IrCoCu4Al6 [P2/m] | PBEsol | unit cell volume (Z = 1): 162.4 Å³ | volume per atom: 13.53 Å³
HfVO4 [R-3m] | SevenNet-0 (machine-learned potential) | unit cell volume (hexagonal axes): 180.5 Å³ | number of formula units Z: 3